Computed values

Formula & Space group & System & Functional & Remark & Result \\
\hline
NiNbO4 (nickel niobium oxide) & I41md, tetragonal & - & r²SCAN & - & Curie temperature 245 K; mean field temperature 395 K; Curie Weiss temperature 395 K; magnon bandwidth 416 meV; spin wave stiffness 408 meV Å²; exchange stiffness 2.5 pJ/m \\
BaZr3O4F6 & Fm-3m, cubic & - & r2SCAN shifted to the HSE06 gap & - & refractive index at long wavelengths 1.85; electronic permittivity 3.42; refractive index at 589 nm 1.87; Abbe number 55; onset of direct absorption at 1 per μm 6.80 eV; computed onset above band gap 0.63 eV \\
Y4W2Si3C3 & C2/c, monoclinic & - & r²SCAN & - & states at the Fermi level per eV per atom of its element (Y 4d) 0.43; states at the Fermi level per eV per atom of its element (W 5d) 0.66; states at the Fermi level per eV per atom of its element (Si 3p) 0.23; states at the Fermi level per eV per atom of its element (C 2p) 0.11 \\
clinoenstatite (MgSiO3) & P21/c, monoclinic & native silicon interstitial (Si_i) & r2SCAN with HSE06 band edges & further charges may be stable & transition level above valence band (+4/+2) 2.91 eV; transition level below conduction band (+4/+2) 3.81 eV; transition level above valence band (+2/0) 4.53 eV; transition level below conduction band (+2/0) 2.19 eV \\